Calculated properties

Compound	Symmetry	Method	Remark	Bulk over shear modulus	Longitudinal sound speed [km/s]	Transverse sound speed [km/s]	Mean sound speed [km/s]	Debye temperature [K]	Minimum lattice thermal conductivity [W/(m K)]	lab value
ordered W₀.₈₇₅Mo₀.₁₂₅Se₂	P6̄m2, hexagonal	r2SCAN+rVV10	-	1.38	3.39	2.06	2.28	247	0.55	-
CsUF₆ (cesium hexafluorouranate(V))	R3̄, rhombohedral	r2SCAN+U	-	2.02	2.12	1.16	1.29	143	0.34	-
Zr₈Ga₄CN₃	P3̄m1, trigonal	r²SCAN	metallic, and in good metals electrons carry most of the heat	1.54	6.44	3.79	4.21	494	1.2	-
UGa₃	Pm3̄m, cubic	r²SCAN	metallic, and in good metals electrons carry most of the heat	1.44	4.30	2.58	2.86	317	0.73	Debye temperature = 288 K (Cu3Au type, calorimetric, at 0 K, compacted powder)
Au₂AlBi	R3̄m, rhombohedral	r²SCAN	metallic, and in good metals electrons carry most of the heat	3.36	3.27	1.51	1.70	182	0.45	-
Sc₆Rh₅Au	Cmmm, orthorhombic	r²SCAN	metallic, and in good metals electrons carry most of the heat	3.59	4.96	2.23	2.52	292	0.79	-
MgPd₄Au	Cmmm, orthorhombic	r²SCAN	metallic, and in good metals electrons carry most of the heat	3.00	4.38	2.11	2.37	283	0.77	-
Ta₃Si₂	P4/mbm, tetragonal	r²SCAN	metallic, and in good metals electrons carry most of the heat	1.73	5.59	3.19	3.55	423	1.1	-
Sc3ZrB8	P6/mmm	r²SCAN	metallic, and in good metals electrons carry most of the heat	0.97	10.7	7.06	7.73	1064	3.0	-
NaAuS₄O₁₄	P2₁/c, monoclinic	r²SCAN	-	1.77	3.06	1.74	1.93	234	0.60	-
LiFeGeO₄	Imma, orthorhombic	r2SCAN+U	-	1.74	7.33	4.18	4.64	638	1.9	-
MgMn₂Sb₄O₁₂	P1, triclinic	r2SCAN+U	-	2.86	5.19	2.54	2.85	360	1.0	-
Sr₂CrReO₆ (strontium chromium rhenium oxide)	Fm3̄m, cubic	r2SCAN+U	metallic, and in good metals electrons carry most of the heat	1.89	6.71	3.74	4.17	543	1.5	-
Ba₂PF	P3m1, trigonal	r2SCAN+rVV10	-	2.84	3.29	1.61	1.81	169	0.36	-
cubic BAs	F-43m	r²SCAN	-	1.03	7.89	5.13	5.63	700	1.8	Debye temperature = 800 K (zincblende)
CaSiP₂	P4₁2₁2, tetragonal	r²SCAN	-	1.71	6.71	3.84	4.27	460	1.0	-